r²SCAN predicts that BiZnTi6 (space group P-6m2, hexagonal) has a hyperbolic bandwidth of 0.00 eV and an absorptive part ε_2 of the interband dielectric function averaged from 800 to 2500 nm of 46.
r²SCAN+rVV10 gives Pd2Ba3Sb4 (space group C2/m, monoclinic) a reflectance (λ = 450 nm) of 43 %, a reflectance (λ = 550 nm) of 40 %, a reflectance (λ = 633 nm) of 42 % and a reflectance (λ = 650 nm) of 43 %.
r²SCAN+rVV10 predicts that amorphous Si45Te55 (remark: a learned potential made the glass) has a density of 4.16 g/cm^3.
r²SCAN+U predicts that LiBaMnO3 (space group Cmcm) has a specific heat at constant volume at 298 K of 0.489 J/g·K.
r²SCAN predicts that RbAsClF3 (space group P-1) has an electron effective mass at 12° from the a axis of 2.7 m_0 and an electron effective mass at 16° from the normal to the ac plane of 14 m_0.
MACE-MPA-0 (machine-learned potential) predicts that ZnCo2RuSc4 (space group R-3m, rhombohedral) (remark: without LO-TO splitting) has a highest optical phonon frequency at Γ of 235 cm-1.
r²SCAN+rVV10 predicts that La6SbP2Te3 (space group C2/m, monoclinic) has an imaginary part of the dielectric constant due to interband transitions at 3 eV of 7.4 and an imaginary part of the dielectric constant due to interband transitions at 5 eV of 8.6.
r²SCAN with HSE06 band edges predicts that Sn vacancy in Ta2RuPtSn2 (space group I-42d) (remark: further charges may be stable) has a (-2/-3) defect level above the top of the valence band of 1.24 eV and a (-2/-3) defect level below the bottom of the conduction band of 0.21 eV.
r²SCAN+rVV10 gives SiAsTe3 (space group R-3, rhombohedral) an average Si vibrational frequency ω_av of 327 cm-1, an average As vibrational frequency ω_av of 110 cm-1 and an average Te vibrational frequency ω_av of 96 cm-1.
r²SCAN gives V2TaTi2B6 (space group Cmmm, orthorhombic) a mean Bader effective charge Q_B of Ti of 1.39 e, a mean Bader effective charge Q_B of Ta of 1.57 e, a mean Bader effective charge Q_B of V of 0.98 e and a mean Bader effective charge Q_B of B of -1.05 e.
r²SCAN+rVV10 gives La4GeAsS2 (space group P2/m, monoclinic) a mean Bader atomic volume of lanthanum of 23.1 Å3, a mean Bader atomic volume of germanium of 35.1 Å3, a mean Bader atomic volume of arsenic of 34.4 Å3 and a mean Bader atomic volume of sulfur of 30.2 Å3.
r²SCAN gives B in place of Ge or Si at the interface of Si0.5Ge0.5 on Si(001) (1.69×10¹⁴ per cm²) (remark: the alloy is an ordered stand-in) a ΔE (substituting for Si in Si0.5Ge0.5 atomic layer 2, relative to the main interface site) of 0.01 eV, a relative energy (Ge site in bulk-like Si0.5Ge0.5 vs. main interface site) of -0.04 eV and a relative energy (Si site in bulk-like Si0.5Ge0.5 vs. main interface site) of -0.05 eV.
r²SCAN predicts that a (010)-oriented Ga2SiO4 surface (space group Pna2_1, orthorhombic) has a surface energy σ of 0.70 J/m^2.
r²SCAN+rVV10 gives BaHfN2(001) [P4/nmm] with a FeAl3Si2(001) [Pbcn] overlayer a shortest nearest-neighbour distance across the interface of 1.87 angstrom and an interface dipole potential of 4.19 eV.
r²SCAN+rVV10 shifted to the HSE06 gap gives C13H9ClOS (space group P2_1, monoclinic) an absorption threshold for vertical transitions at α = 1 μm⁻¹ of 3.25 eV, a calculated absorption onset relative to the band gap of 0.37 eV, an absorption threshold for vertical transitions at α = 10 μm⁻¹ of 3.25 eV, an α_dir(589 nm) of 0.00 per μm and an ideal solar cell efficiency for a 0.5 μm thick absorber with direct absorption only of 2.2 %.
r²SCAN gives In6Y5 (space group Immm, orthorhombic) a real relative permittivity (n² − k²) at 633 nm of 2.3 and an ε″(633 nm) of 22.
r²SCAN gives Ga12BaO19 (space group P6_3mc, hexagonal) (remark: signs depend on the cell's orientation) a piezoelectric polarisation per unit strain, e15 of -0.04 C/m², a piezoelectric polarisation per unit strain, e31 of 0.06 C/m² and a piezoelectric polarisation per unit strain, e33 of 0.91 C/m².
HSE06+BSE gives La2CN2O2 (space group P-3m1) (remark: doubtful) a binding energy of the lowest Q = 0 exciton of 0.926 eV and a n at 589 nm including e–h interaction of 2.050.
r²SCAN predicts that Ni2DyB2 (space group C2/c, monoclinic) has a single-crystal elastic constant C46 of -19.1 GPa.
r²SCAN+rVV10 predicts that Li2IBr·2H2O (space group Pmm2) has an electron band mass of 0.39 m_0.
r²SCAN predicts that AlGa9Zn2 (space group P4/mmm, tetragonal) has a reflectance (λ = 450 nm) of 92 %, a reflectance (λ = 550 nm) of 92 %, a reflectance (λ = 633 nm) of 89 % and a reflectance (λ = 650 nm) of 90 %.
r²SCAN+rVV10 predicts that C22H14O (space group P-1, triclinic) has a splitting of the top two valence bands of 0.03 eV.
r²SCAN+U predicts that Co4MgP12O36 (space group P1, triclinic) has an enthalpy of formation of -2.21 eV/atom.
full matrix elements in PBEsol, on HSE06's bands predicts that Cd2PrKS4 (space group P-3m1, trigonal) (carriers: electrons) has an electron mobility μ_e (full matrix elements) of 150 cm²/Vs.